| compound | symmetry | theory | remark | result |
|---|---|---|---|---|
| MgMnIrPt | F-43m | HSE06 hybrid DFT | not the ground state | unit-cell volume (16 atoms) 237.9 Å³; volume per atom 14.87 Å³ |
| InAuSb2 | R3m | DFT (PBE) | - | unit cell volume (hexagonal axes, 12 atoms) 396.4 Å³; volume per atom 33.03 Å³ |